Computed values

[r2SCAN+U shifted to the HSE06 gap] Sr3Hf2VO9 in C2/m, no. 12: computed onset energy in excess of the band gap E_g = 1.57 eV, direct absorption onset at α = 10 μm⁻¹ = 4.64 eV, α_dir(589 nm) = 0.00 per μm, theoretical maximum power conversion efficiency of a 0.5 μm thick solar cell from direct absorption = 0.5 %